CeNiZn in P-62m / GGA-PBEsol / unit cell volume (Z = 3): 156.9 Å³ / volume per atom: 17.43 Å³
antifluorite Li2O / GGA-PBEsol / unit cell volume: 96.42 Å³ / number of formula units Z: 4